Calculated properties

formula, symmetry, functional, remark, result
trigonal SnMgSe₂, "P3̄m1, #164", PBEsol, -, conventional cell volume 95.41 Å³; number of formula units Z 1
ZrCo2In, Fm-3m, LDA, -, cell volume 228.4 Å³; number of formula units Z 4
cubic V₇Ge, "Pm3̄, #200", r2SCAN, -, volume of the unit cell (8 atoms) 106.5 Å³
trigonal Co₈MoWNb₂, "P3m1, #156", r2SCAN, "doubtful: a missing or small moment may come from starting with too little spin, or none", cell volume 144.6 Å³; number of formula units Z 1
tetragonal ZrSi₂N₄, "I4̄2d, #122", LDA, -, volume of the unit cell 287.0 Å³; number of formula units Z 4
tetragonal ordered Sn₀.₅Ge₀.₅O₂, "I4̄m2, #119", SevenNet-l3i5 (machine-learned potential), -, unit cell volume (12 atoms) 151.2 Å³
In5N3As2, I4/mmm, PBEsol, -, unit-cell volume 349.9 Å³; number of atoms in the cell 20; volume per atom 17.49 Å³
tetragonal La₃Li₄SbO₈, "I4mm, #107", HSE06, -, cell volume V 451.0 Å³; number of formula units Z 2
cubic BiHgBaCs, "F4̄3m, #216", optB88-vdW, -, cell volume V (Z = 4) 683.4 Å³
monoclinic Al₂InAs₂P, "Pm, #6", r2SCAN, -, unit cell volume 285.0 Å³; number of atoms in the cell 12
triclinic V₂BaO₂F₈, "P1̄, #2", r2SCAN+rVV10, -, volume of the unit cell (13 atoms) 169.7 Å³; volume per atom 13.05 Å³
rhombohedral IrV₂C, "R3̄m, #166", PET-OMat-S (machine-learned potential), -, "unit cell volume (hexagonal axes, 12 atoms) 139.7 Å³"
orthorhombic Sn₄PtIrSr₂, "Amm2, #38", r2SCAN, -, cell volume (16 atoms) 396.8 Å³
tetragonal IrCaNaH₆, "P4₂/mmc, #131", PBEsol, -, conventional cell volume 181.6 Å³; number of formula units Z 2; volume per atom 10.09 Å³
Na2IrO3, C2/m, PBEsol, -, cell volume (Z = 4) 271.4 Å³
rhombohedral Sc₃BN₄, "R3̄m, #166", PET-MAD-S 1.6 (machine-learned potential), -, unit-cell volume (hexagonal axes) 236.9 Å³; number of formula units Z 3